Calculated properties

Bi<sub>2</sub>TaTi<sub>8</sub> (C2/m, monoclinic) by r²SCAN -> V/N 18.6 Å3/atom
W<sub>2</sub>AcLiO<sub>8</sub> (P-1, triclinic) by r²SCAN -> V/N 14.0 Å3/atom
SOCl<sub>2</sub> (P2<sub>1</sub>/m, monoclinic) by rVV10 -> V/N 23.4 Å3/atom
Al<sub>2</sub>PtCo<sub>3</sub>Ir<sub>2</sub> (Pmmm, orthorhombic), +1% biaxial strain in the (001) plane by GGA-PBEsol -> V/N 12.7 Å3/atom
PaRb<sub>12</sub>O<sub>7</sub> (R-3, rhombohedral) by r2SCAN+rVV10 -> V/N 36.6 Å3/atom
BiSc17Ir6O36 (P1) by r2SCANh -> V/N 11.8 Å3/atom
Cd3Hg2Se2Te3 (Cm), +0.8% biaxial strain in the (001) plane by r²SCAN -> V/N 33.1 Å3/atom
AmRb<sub>4</sub>O<sub>4</sub> (C2/m, monoclinic) by r2SCAN+rVV10 -> V/N 28.0 Å3/atom
AlB2-type Zn<sub>2</sub>Sc, -2% biaxial strain in the (0001) plane by PET-OMat-S (machine-learned potential) -> V/N 17.2 Å3/atom
β-Al2TiO5 (Cmcm), +0.75% biaxial strain in the (100) plane by PET-MAD-S 1.6 (machine-learned potential) -> V/N 10.2 Å3/atom
AgYCaSrSe<sub>4</sub> (P2/m, monoclinic), -0.8% biaxial strain in the (001) plane by r²SCAN -> V/N 26.1 Å3/atom
SiSn (Pmma), +3.6% biaxial strain in the (001) plane by vdW-DF-C09 -> V/N 28.3 Å3/atom